Calculated properties

compound & space group & system & theory & remark & result \\
\hline
RbCd4P2Bi & R-3m & - & r²SCAN+SOC & - & density of states N(E) averaged over approximately E$_{F}$ ± 0.2 eV 0.080 states/eV per atom \\
Sc$_{2}$TeS & R3m & -2% biaxial strain in the (11-20) plane & GGA-PBEsol & doubtful: the average over energy may be far from the value at the Fermi level itself, and can even change the other way & density of states N(E) averaged over approximately E$_{F}$ ± 0.2 eV 0.182 states/eV per atom \\
Ag2PtCuAl2 & C2 & on the lattice of Ir2PtCuAl2 & GGA-PBEsol & - & density of states N(E) averaged over approximately E$_{F}$ ± 0.2 eV 0.255 states/eV per atom; intraband plasma frequency ω$_{p}$ (isotropic average) 5.494 eV; orientation-averaged ρλ product 13.58 10⁻¹⁶ Ω m² \\
Sc4Ru3Pd & Cmmm & - & GGA-PBEsol & - & density of states N(E) averaged over approximately E$_{F}$ ± 0.2 eV 0.510 states/eV per atom \\
BaAsF & Cmcm & -1% biaxial strain in the (001) plane & HSEsol+SOC & doubtful & density of states N(E) averaged over approximately E$_{F}$ ± 0.2 eV 0.150 states/eV per atom \\
Ba$_{2}$SrZn$_{2}$Ga$_{2}$ & R$\bar{3}$m & - & r²SCAN & - & density of states N(E) averaged over approximately E$_{F}$ ± 0.2 eV 0.751 states/eV per atom \\
TaMoIr$_{2}$Co$_{4}$ & Cmmm & +0.75% uniaxial strain along [001] & r²SCAN & - & density of states N(E) averaged over approximately E$_{F}$ ± 0.2 eV 0.450 states/eV per atom; spin polarisation near the Fermi level -36.26 %; maximum local spin moment 0.840 Bohr magnetons \\
CuYGe & P63mc & - & GGA-PBEsol & - & density of states N(E) averaged over approximately E$_{F}$ ± 0.2 eV 0.218 states/eV per atom; Voigt–Reuss–Hill shear modulus 59.60 GPa; E$_{VRH}$ 147.9 GPa; elastic stiffness coefficient c$_{11}$ 209.0 GPa; elastic stiffness coefficient c$_{12}$ 65.27 GPa; elastic stiffness coefficient c$_{13}$ 70.07 GPa \\